DFT results

BaSrZn2O2Te2 (P3m1) / r2SCAN (remark: signs depend on the cell's orientation) / piezoelectric coefficient d15 -13.8 pC/N / piezoelectric coefficient d22 0.4 pC/N / piezoelectric coefficient d31 -0.6 pC/N / piezoelectric coefficient d33 -1.6 pC/N
Na4BiH (sodium bismuth hydride) (C2/m) / r²SCAN shifted to the HSE06 gap + SOC / n(0) 2.87 / high-frequency dielectric constant 8.22 / index of refraction at 589 nm 2.87 / long-wavelength birefringence 0.154 / refractive-index anisotropy at 589 nm 0.036 / photon energy at which the direct absorption coefficient reaches 1 μm⁻¹ 1.10 eV
Sc3AlO (scandium aluminum oxide) (Pm-3m) / mBEEF / density of states N(E) averaged over approximately EF ± 0.2 eV 0.714 states/eV per atom
AgTaWO6 (silver tantalum tungsten oxide) (R3), evaluated at temperature T = 600 K / r2SCAN / frequency at 50% cumulative lattice thermal conductivity 107 cm⁻¹ / frequency at 90% cumulative lattice thermal conductivity 350 cm⁻¹
RaAgAuGeS4 (C2) / r2SCAN / ion-clamped dielectric constant (r²SCAN) 5.71
Na2CaP2O7 (P-1) / r²SCAN shifted to the HSE06 gap / 589 nm refractive index along an indicatrix axis inclined at 22° to b 1.55 / RI at 589 nm (vibration direction 36° from a) 1.56 / RI at 589 nm (vibration direction 54° from a) 1.56
C14H18BrNO4S (P21) / r²SCAN+rVV10 / closest C–H contact distance 1.08 angstrom / closest C–O contact distance 1.21 angstrom / nearest-neighbour spacing d(C–C) 1.39 angstrom / closest C–N contact distance 1.39 angstrom / closest O–S contact distance 1.44 angstrom / closest C–Br contact distance 2.00 angstrom
V2O3 (vanadium oxide) (C2/m), (1 0 0) surface plane, thickness t = 9.9 Å / HSEsol / work function Φ 5.09 eV; vs experiment: V2O3 (R-3c): work function 4.9 eV (average for clean surface)
Sc6GaSe3S2 (C2/m) / r2SCAN / optical reflectivity R at 450 nm 29 % / optical reflectivity R at 550 nm 39 % / optical reflectivity R at 633 nm 44 % / optical reflectivity R at 650 nm 45 %
PdIrGeSi (P4mm) / HSE06 / frequency of the lowest Γ-point optical mode (negative values denote imaginary frequencies) -54.05 cm⁻¹
Ag5V12O32 (silver vanadium oxide) (Cm) / r²SCAN+U / number of electrons in occupied 4d states per Ag atom 9.8 / centroid of the occupied Ag 4d PDOS (EF = 0) -2.20 eV / number of electrons in occupied 3d states per V atom 2.9 / centroid of the occupied V 3d PDOS (EF = 0) -5.04 eV / number of electrons in occupied 2p states per O atom 4.8 / centroid of the occupied O 2p PDOS (EF = 0) -4.38 eV
AcBi3S6 (P21/m), Ac on Bi's site, site 2e at 0.81 0.25 0.52 / HSE06 (remark: further charges may be stable) / (+2/0) charge transition level above the VBM 0.15 eV / (+2/0) charge transition level below the CBM 1.89 eV
SrO2 (strontium oxide) (I4/mmm), neutral O monovacancy, O-rich regime / r2SCAN / formation energy before geometry optimization 1.14 eV / net magnetic moment change Δμ 0.0 μB
InS (indium sulfide) (R-3m), -3% biaxial (0001) strain at constant perpendicular cell length / r²SCAN+D3(BJ) / average nearest-neighbor distance ⟨dNN⟩ 2.493 angstrom / minimum distance from In to its nearest neighbors 2.493 angstrom / longest center-to-vertex distance in the In coordination polyhedron 2.773 angstrom
Mn2HfSnO6 (manganese hafnium tin oxide) (R3) / r²SCAN+U / second-order elastic constant C11 314 GPa / second-order elastic constant C12 146 GPa / second-order elastic constant C13 126 GPa / second-order elastic constant C33 252 GPa / second-order elastic constant C44 88.5 GPa / second-order elastic constant C14 -2.2 GPa
Bi16O25 (bismuth oxide) (P1) / HSE06 / calculated band gap Eg 2.29 eV
Hf3Cu5 intermetallic (P4/mmm) / r2SCAN / ⟨V_Bader⟩(Hf) 14.6 Å³ / ⟨V_Bader⟩(Cu) 15.7 Å³
WV3C4 (tungsten vanadium carbide) (P-6m2) / r²SCAN+D3(BJ)-ATM / calculated band gap Eg 0.00 eV
Sr2Pd2In (Fdd2) / r2SCAN / bare intraband plasma frequency ħω_p 2.27 eV / smallest principal value of unscreened ħω_p 1.73 eV / energy of the lowest-lying plasmon 6.96 eV / negative of the ratio of the real to the imaginary part of the permittivity at 633 nm 0.66 / solar absorptivity of the opaque material 39 % / visible light transmittance of a 10 nm film 41 %
C13H9N3O5 (P21) / r²SCAN+rVV10 / hole effective mass at 2° from the normal to the bc plane 8.9 mₑ / effective mass of holes at 2° to the c-axis 32 mₑ
Ni3N (P6322), +2.4% biaxial strain in the (10-10) plane / PET-OMAD-S (machine-learned potential) / frequency of the lowest Γ-point optical mode (negative values denote imaginary frequencies) 142.2 cm⁻¹
C12H16Br2N2Na2O7S2 (C2), holes / HSE06 + SOC (remark: The holes are so heavy that they may hop rather than move in bands, which the calculation assumes) / maximum S²σ/τ at 300 K 2.6 ×10¹⁰ W/(m K² s) / maximum S²σ/τ at 600 K 1.5 ×10¹⁰ W/(m K² s) / maximum S²σ/τ at 900 K 1.1 ×10¹⁰ W/(m K² s)
LaIrAl intermetallic (Pnma) / r2SCAN / ħω_p 2.94 eV / rms electron group velocity at EF 3.44 ×10⁵ m/s / ρ0 × λ 21.3 ×10⁻¹⁶ Ω m² / lowest plasma frequency ωp 2.67 eV / ωp,max 3.30 eV / figure of merit ρλ along the optimal transport axis 18.0 ×10⁻¹⁶ Ω m²
B17C5 (C2) / r2SCAN / V/N 7.1 A^3/atom
Mg3Hg intermetallic (P63/mmc) / r2SCAN / Fermi-level DOS including spin-orbit effects 0.25 per eV per atom
Zr2V2SnSi (zirconium vanadium tin silicide) (P4mm) / r2SCAN / V-projected spin moment magnitude from a calculation with spin-orbit coupling 1.19 μB
SrMn2P2 (strontium manganese phosphide) (I4/mmm) / the RPA on formation and cohesion (on r²SCAN's orbitals) / RPA cohesive energy 3.55 eV/atom
LaTlSSe (R3m) / r2SCAN / V/N 30.9 A^3/atom
AgCa2GaTe4 (silver calcium gallium telluride) (I-42m) / SevenNet-0 (machine-learned potential) / frequency of the lowest Γ-point optical mode (negative values denote imaginary frequencies) 30.21 cm⁻¹
Mg23Ga6 intermetallic (Fm-3m) / r2SCAN / bare intraband plasma frequency ħω_p 3.87 eV / energy of the lowest-lying plasmon 11.81 eV / negative of the ratio of the real to the imaginary part of the permittivity at 633 nm 0.99 / solar absorptivity of the opaque material 22 % / visible light transmittance of a 10 nm film 17 % / interband ε2 averaged over 800–2500 nm 63
BaCrCl4 (barium chromium chloride) (C2/m) / r²SCAN+U+rVV10 shifted to the HSE06 gap / RI at 589 nm (vibration direction 30° from a) 1.68 / nb(589 nm) 1.75 / n at 589 nm along the indicatrix axis 47° from the crystallographic c axis 1.77
Li2BeSiO4 (C2221) / r2SCAN / low-frequency dielectric constant 6.4